When Cs₃Sn₂I₂Cl₅ [I4/mmm, tetragonal] is calculated with r²SCAN+rVV10, the energy above hull is 8 meV/atom, the cohesive energy is 3.20 eV/atom, the density is 3.90 g/cm³ and the formation energy with spin-orbit coupling is -1.634 eV/atom.